First-principles data

We ran r²SCAN with HSE06 band edges on Mg vacancy in Bi2MgO6 [P42/mnm] (remark: further charges may be stable) and found that its no. of unpaired e⁻ (charge +2) is 2 and its no. of unpaired e⁻ (charge +1) is 1.